r2SCAN meta-GGA run on a-HfAlZrOx (Hf:Al:Zr = 37:36:27) (remark: a learned potential made the glass) finished: zero-frequency dielectric constant = 17.653
r²SCAN+U run on CaMoSiO5(1 0 0) slab (space group C2/c), terminated by O over O and CaMoSiO, from the bulk band edges finished: surface EA = 4.37 eV
r2SCAN meta-GGA run on Sc2TiAlN (space group P4/mmm) (remark: metallic, and in good metals electrons carry most of the heat) finished: electronic thermal conductivity κe at room temperature estimated using the Wiedemann-Franz law = 21 W/(m·K), bulk/shear modulus ratio = 1.40, longitudinal wave velocity = 8.15 km/s, transverse elastic wave velocity vt = 4.93 km/s, Debye sound velocity vD = 5.45 km/s, θD = 644 K, amorphous limit of the lattice thermal conductivity = 1.6 W/(m·K)
r²SCAN+rVV10 run on Cu2SnS3(0 1 0) slab (space group Cc) finished: γ_surf = 0.59 J/m2